Simulation summary

When Ni5In2Sn (space group I4/mmm) is calculated with DFT-PBEsol (remark: doubtful), the density of states within about 0.2 eV of the Fermi level is 0.603 states/eV per atom.
We ran DFT-HSE06 on a (010)-oriented surface of Co₄IrRu (space group Amm2) (7.8 Å slab) (remark: doubtful: the cells may be in different spin or electronic states, so their differences needn't come from the stated change) and found that its density of states within about 0.2 eV of the Fermi level is 0.332 states/eV per atom and its spin polarisation near the Fermi level is 11.95 %.
We ran MS-PBEl on Ti₅Mg (space group P-6m2) and found that its density of states within about 0.2 eV of the Fermi level is 0.928 states/eV per atom.
When CrMn2Pd (space group Fm-3m) is calculated with DFT-r2SCAN, the density of states within about 0.2 eV of the Fermi level is 0.781 states/eV per atom, the mean Fermi velocity is 2.462 10⁵ m/s, the spin polarisation near the Fermi level is -4.06 % and the largest spin moment on one atom is 4.154 μB.